Calculated properties

r²SCAN with HSE06 band edges predicts that Ba_Mg in Ba2Mg3F10 (space group C2/m) (site 4i at 0.43 0 0.55) has an emission bandwidth at 300 K for electron capture by a center of charge +1 of 1.00 eV. r²SCAN with HSE06 band edges gives Sm on Al's site in Al2GeO4F2 (space group Pnma) an emission bandwidth at 300 K for electron capture by a center of charge +1 of 0.84 eV. r²SCAN with HSE06 band edges gives As_Al in alpha-alumina an emission bandwidth at 300 K for electron capture by a center of charge +2 of 1.05 eV. r²SCAN with HSE06 band edges predicts that Li on Ca's site in scheelite-type CaMoO4 (space group I41/a) has an emission bandwidth at 300 K for electron capture by a center of charge 0 of 0.69 eV. r²SCAN with HSE06 band edges predicts that N_O in Ca3In2Si3O12 garnet has a 300 K emission peak width (FWHM) for capture of a VBM hole by the -1 charge state of 0.71 eV. r²SCAN with HSE06 band edges predicts that Li_Hg in SrHg2O2Cl2 (space group P21/c) (site 4e at 0.4 0.67 0.37) has an emission bandwidth at 300 K for electron capture by a center of charge 0 of 0.59 eV. r²SCAN+rVV10 with HSE06 band edges predicts that N_S in RbNaS (space group P4/nmm) has a 300 K emission peak width (FWHM) for capture of a VBM hole by the -1 charge state of 0.42 eV. r²SCAN with HSE06 band edges predicts that vanadium at the Mg position in SrMg3TiN4 (space group I41/a) (site 16f at 0.02 0.41 0.06) has an emission bandwidth at 300 K for electron capture by a center of charge +3 of 0.56 eV. r²SCAN with HSE06 band edges predicts that Va_S in sodalite-type Mg4P6N12S (remark: further charges may be stable) has an emission bandwidth at 300 K for electron capture by a center of charge +1 of 0.59 eV. r²SCAN with HSE06 band edges predicts that Li vacancy in LiAuF4 (space group C2/c) (remark: further charges may be stable) has an emission bandwidth at 300 K for electron capture by a center of charge 0 of 0.57 eV. r²SCAN with HSE06 band edges predicts that Va_Be in ZnBe2S3 (space group Fdd2) (site 8a at 0 0 0.5) (remark: further charges may be stable) has an emission bandwidth at 300 K for electron capture by a center of charge -1 of 0.41 eV. r²SCAN with HSE06 band edges gives interstitial H in Sr2CaMoO6 (space group P21/c) (remark: further charges may be stable) a 300 K emission peak width (FWHM) for capture of a VBM hole by the 0 charge state of 0.65 eV. r²SCAN+rVV10 with HSE06 band edges gives Na_Ba in barium hexachloroplatinate (BaPtCl6) (space group C2/c) (remark: further charges may be stable) an emission bandwidth at 300 K for electron capture by a center of charge 0 of 0.47 eV. r²SCAN with HSE06 band edges gives P_Si in wurtzite-stannite Ag2ZnSiS4 a 300 K emission peak width (FWHM) for capture of a VBM hole by the -1 charge state of 0.50 eV. r²SCAN with HSE06 band edges gives Al_Hf in Hf3O3N2 (space group Cm) (site 2a at 0 0 0) (remark: further charges may be stable) an emission bandwidth at 300 K for electron capture by a center of charge 0 of 0.60 eV. r²SCAN+rVV10 with HSE06 band edges predicts that O on S's site in SiS2 (space group P21/c) (site 4e at 0.25 0.14 0.49) has an emission bandwidth at 300 K for electron capture by a center of charge +1 of 0.41 eV. DD-RSH-CAM gives W_Ga in wurtzite gallium nitride (remark: further charges may be stable) an emission bandwidth at 300 K for electron capture by a center of charge +3 of 0.58 eV. r²SCAN with HSE06 band edges gives N_i in anatase (titanium dioxide) a 300 K emission peak width (FWHM) for capture of a VBM hole by the -1 charge state of 0.66 eV. r²SCAN with HSE06 band edges gives Mg_Ga in BaGaF5 (space group P212121) (remark: further charges may be stable) an emission bandwidth at 300 K for electron capture by a center of charge 0 of 0.99 eV. r²SCAN with HSE06 band edges predicts that N on O's site in CaZrGeO5 (space group P-1) (site 2i at 0.31 0.89 0.63) (remark: further charges may be stable) has an emission bandwidth at 300 K for electron capture by a center of charge 0 of 0.76 eV. r²SCAN with HSE06 band edges predicts that Cu_Be in LiBeN (space group P21/c) has a 300 K emission peak width (FWHM) for capture of a VBM hole by the -1 charge state of 0.58 eV. r²SCAN with HSE06 band edges predicts that Fe_Ge in Be2GeSiAs4 (space group I-4) has an emission bandwidth at 300 K for electron capture by a center of charge 0 of 0.22 eV. r²SCAN with HSE06 band edges predicts that Va_Si in 24R-silicon carbide (site 3a at 0 0 0.71) has a 300 K emission peak width (FWHM) for capture of a VBM hole by the +1 charge state of 0.37 eV. r²SCAN with HSE06 band edges predicts that Mg on Ga's site in Ca6GaN5 (space group P63/mcm) (remark: further charges may be stable) has an emission bandwidth at 300 K for electron capture by a center of charge 0 of 0.44 eV. r²SCAN with HSE06 band edges gives Va_Zn in ordered Mg0.5Zn0.5S (space group Pmc21) (remark: further charges may be stable) an emission bandwidth at 300 K for electron capture by a center of charge -1 of 0.39 eV. r²SCAN with HSE06 band edges predicts that Ge_Ca in Ca5Ge3O11 (space group P-1) (site 2i at 0.29 0.7 0.0) (remark: further charges may be stable) has an emission bandwidth at 300 K for electron capture by a center of charge +1 of 0.75 eV. r²SCAN with HSE06 band edges gives F_O in Y3AlO6 (space group Cmc21) (site 8b at 0.16 0.02 0.27) (remark: further charges may be stable) a 300 K emission peak width (FWHM) for capture of a VBM hole by the 0 charge state of 0.74 eV. r²SCAN with HSE06 band edges predicts that Va_O in ordered Hf0.75Zr0.25O2 (space group P1) (site 1a at 0.34 0.64 0.6) (remark: further charges may be stable) has a 300 K emission peak width (FWHM) for capture of a VBM hole by the +1 charge state of 0.62 eV. r²SCAN with HSE06 band edges predicts that O vacancy in YOF (space group P21/c) (remark: further charges may be stable) has an emission bandwidth at 300 K for electron capture by a center of charge +2 of 0.70 eV. r²SCAN with HSE06 band edges predicts that H_i in rock-salt magnesium oxide has a 300 K emission peak width (FWHM) for capture of a VBM hole by the -1 charge state of 0.85 eV. DD-RSH-CAM predicts that Va_N in YAl3N4 (space group Cm) (site 2a at 0.57 0 0.27) (remark: further charges may be stable) has an emission bandwidth at 300 K for electron capture by a center of charge +2 of 0.55 eV. r²SCAN with HSE06 band edges predicts that Ge_Zn in ZnGeAsP (space group Cc) (remark: further charges may be stable) has a 300 K emission peak width (FWHM) for capture of a VBM hole by the +1 charge state of 0.22 eV.